According to r2SCAN+rVV10, Cs2AgNbTe4 [C2] has a volumetric mass density of 5.06 g/cm3, a signed distance to the hull of all other phases (positive above) of 6 meV atom⁻¹ and a cohesive energy Ec of 3.50 eV atom⁻¹.

According to r2SCAN+rVV10, melt-quenched amorphous Ti-Ba-O (cation ratio Ti:Ba = 77:23) (remark: a learned potential made the glass) has a gravimetric density of 4.319 g/cm3, an elastic modulus (E) of 89.847 GPa, a mean coordination of the cations of 6.234, an avg. bond length of 2.218 angstrom and an energy of formation of -3.362 eV atom⁻¹.

According to r2SCAN+rVV10, Au6InAl2 [C2/c] has a volumetric mass density of 13.83 g/cm3, a signed distance to the hull of all other phases (positive above) of 34 meV atom⁻¹, a cohesive energy Ec of 3.91 eV atom⁻¹ and a density of states at the Fermi level of 0.27 per eV per atom.

According to DFT (r2SCAN), AlHf3N2 [Immm] has a volumetric mass density of 11.08 g/cm3, an avg. NN distance rNN of 2.248 angstrom, a lattice constant a of 3.172 angstrom, a unit cell dimension b of 5.271 angstrom, a c lattice constant of 10.59 angstrom and a mean bond length between the Al site and its 6 nearest neighbours of 2.688 angstrom.